First-principles data

hybrid DFT (HSE06) predicts that BaIrF6 (R-3) has a calculated band gap E_g of 2.06 eV.
DFT (r2SCAN) gives Hg2Ta2F11 (C2/c) a mercury 5d occupation number per atom of 10, a Hg 5d-band center vs. VBM (occupied states) of -5.69 eV, a tantalum 5d occupation number per atom of 2.0, a Ta 5d-band center vs. VBM (occupied states) of -6.59 eV, a fluorine 2p occupation number per atom of 5.5 and a F 2p-band center vs. VBM (occupied states) of -5.20 eV.
r2SCAN+rVV10 predicts that the barium aluminum phosphide Ba3Al2P4 (C2/c, No. 15) (at 600 kelvin) has a wavenumber below which modes carry 50% of the heat in a polycrystal with 100 nm grains of 38 cm^-1 and a wavenumber below which modes carry 90% of the heat in a polycrystal with 100 nm grains of 182 cm^-1.
DFT (r2SCAN) gives LiBi2PdO6 (R3) a magnetic moment of 0.00 μ_B/atom.
hybrid DFT (HSE06) predicts that TiWNi2Al4 intermetallic (Pmm2, No. 25) has a V/N of 13.8 A^3/atom.
DFT (r2SCAN) predicts that KYP4O12 (potassium yttrium polyphosphate) (C2/c, No. 15) has a rate of change of the band gap with pressure of 129 meV/GPa, a calculated volumetric deformation potential of the energy gap of -4.73 eV, a calculated logarithmic volume derivative of the minimum direct bandgap of -4.54 eV and an incompressibility K of 36.8 GPa.
r2SCAN+rVV10 predicts that ordered ZrBr0.5Cl2.5 (Amm2, No. 38) has an energy above the convex hull of 13 meV atom⁻¹, a cohesive energy of 4.52 eV atom⁻¹ and a density ρ of 3.36 g/cc.
MACE-MPA-0 (machine-learned potential) gives Hg2SiS4 (I-4) an E_form of -0.35 eV atom⁻¹.